First-principles data

r2SCAN with spin–orbit coupling predicts that Cd₅SeS₄ in R3m, rhombohedral has an intrinsic a-axis thermopower at 600 K of -565 μV K⁻¹, an intrinsic a-axis thermopower at 900 K of -413 μV K⁻¹, an intrinsic Scc(600 K) of -1020 μV K⁻¹ and an intrinsic Scc(900 K) of -710 μV K⁻¹.
r2SCAN predicts that Ca₂Pd₅Au₄ in Fmmm, orthorhombic has an electronic density of states at the Fermi level N(EF) of 0.41 per eV per atom.